Calculated properties

1. YAgS$_{2}$ (P-3m1): GGA-PBEsol electron band mass 0.41 m_0
2. Ba2InNpO6 (Fm-3m): r²SCAN net magnetization 0.00 μB/atom
3. Li2CeMnCl8 (P2/m): r2SCAN+U+rVV10 spontaneous magnetization 0.20 T
4. Sc$_{9}$Ti$_{3}$Mo$_{8}$Ge$_{4}$Si$_{12}$ (Pm): r²SCAN bulk elastic modulus 154 GPa
5. MgVNi$_{2}$ (P4/mmm): r²SCAN EFG V$_{zz}$ (Mg) -1.32 ×10²¹ V/m², η of the EFG at Mg 0.00, magnitude of the Mg quadrupole coupling constant 6.35 MHz, frequency of the uppermost Mg NQR line 1.90 MHz, EFG V$_{zz}$ (V) 1.37 ×10²¹ V/m², η of the EFG at V 0.00
6. X1-Lu$_{2}$SiO$_{5}$, As$_{Si}$ center: HSE transition level ε(-/+) measured from the VBM 3.78 eV, transition level ε(-/+) measured down from the CBM 2.56 eV
7. Na2ZnBr4 (Pnma): r2SCAN+rVV10 ρ 3.56 g/cm³, formation energy with respect to competing phases -2 meV atom⁻¹, cohesive energy of the solid 2.87 eV per atom
8. amorphous Si$_{0.87}$Mg$_{0.13}$O$_{1.87}$: r2SCAN+rVV10 (remark: a learned potential made the glass; the cells have voids; this method failed its lab check; its conductivities tend to be low) κ$_{AF}$ at room temperature 0.910 W/(m K), thermal diffusivity D at room temperature 0.535 mm²/s